With r2SCAN+U, we obtain for PuLi4O4 in C2/m, monoclinic a magnitude of the Pu spin magnetic moment with spin-orbit coupling of 3.31 μB. With r2SCAN+U, we obtain for ZrFeSbO6 in P312, trigonal a magnitude of the Fe spin magnetic moment with spin-orbit coupling of 4.02 μB.